Computed values

Formula  Space group  System  Method  Remark  Result  experimental value
LiIrF6  R-3  -  r2SCAN meta-GGA  -  nearest-neighbour bond length d(Ir–F) 1.89 angstrom; nearest-neighbour bond length d(Li–F) 2.01 angstrom  -
Na2BaS2  P-3m1  -  r2SCAN meta-GGA  -  CBM effective mass 0.68 m_0  -
Zr6CuAs2  P-62m  (10-10) face, 6.4 Å thick  r2SCAN meta-GGA  -  work function φ 3.67 eV  -
Sr3AlO4F  I4/mcm  -  r2SCAN meta-GGA  -  V/N 14.1 Å3/atom  -
cubic perovskite LaNiO3  -  -  r2SCAN meta-GGA  -  theoretical density 7.399 g/cm³; mean nearest-neighbour distance 2.060 angstrom; a 3.806 angstrom; d_min(Ni–any atom) 1.903 angstrom  LaNiO3 (rhombohedral, R-3c): density = 7.219 g/cm³
ZrAgZn2  Cmcm  -  r2SCAN meta-GGA  -  calculated electronic band gap 0.00 eV  -
beta-Ga2O3  C2/m  V_{Ga}–Ge_{Ga} pair  HSE06 hybrid DFT  shallow levels aren't counted  lowest stable charge state -2 e  -
NbNi14Si  P4/mmm  -  r2SCAN meta-GGA  -  EFG Vzz (Nb) -3.04 ×10²¹ V/m²; EFG asymmetry parameter η at the Nb site 0.00; absolute value of eQV_zz/h at the niobium nucleus 23.5 MHz; highest pure quadrupole resonance frequency of niobium 3.92 MHz; EFG Vzz (Si) -0.40 ×10²¹ V/m²; EFG asymmetry parameter η at the Si site 0.00  -
K3Ca2UTe6  C2/m  -  r2SCAN+rVV10  -  Bader volume averaged over K sites 22.5 Å3; Bader volume averaged over Ca sites 14.9 Å3; Bader volume averaged over U sites 22.0 Å3; Bader volume averaged over Te sites 51.6 Å3  -
Zr2Nb3Fe7  P-3m1  (01-11) face  GGA-PBEsol  -  surface energy γ 2.79 J/m²  -
Cu2BeSnS4  I-42m  -  r2SCAN meta-GGA  -  average total dielectric constant (electronic + ionic) 11.4; mean polar optical phonon energy 41 meV; mean phonon energy 30 meV  -
calcium zirconate/4H-SiC stack  -  -  r2SCAN with hybrid band edges  a learned potential made the glass; this method failed a lab check: barrier for electrons  conduction band offset (CaZrO3 relative to 4H-SiC) 0.176 eV  -
ScHfNiSi2  C2/m  -  r2SCAN meta-GGA  -  interband contribution to ε2 at 3 eV 12; interband contribution to ε2 at 5 eV 9.9  -
AlSiTe  R-3m  -  HSE06 hybrid DFT  -  calculated Eg^dir 1.98 eV; calculated band gap including spin-orbit coupling 1.61 eV  -
C14H21NO3  P2_1  -  r2SCAN+rVV10  -  nearest-neighbour bond length d(H–N) 1.04 angstrom; nearest-neighbour bond length d(C–H) 1.08 angstrom; nearest-neighbour bond length d(C–O) 1.25 angstrom; nearest-neighbour spacing d(C–C) 1.38 angstrom  -
Nb2InC  R-3m  -  r2SCAN meta-GGA  -  niobium 4d density of states at the Fermi energy per eV per niobium atom 0.69; indium 5s density of states at the Fermi energy per eV per indium atom 0.087; indium 5p density of states at the Fermi energy per eV per indium atom 0.18; carbon 2p density of states at the Fermi energy per eV per carbon atom 0.093  -